Calculated properties

r2SCAN+rVV10 run on rhombohedral IrF3(10-11)/trirutile MgTa2O6(100) junction finished: work of separation = 0.975 J m⁻², minimum atom–atom distance between film and substrate = 1.85 Å, interface dipole = 1.26 eV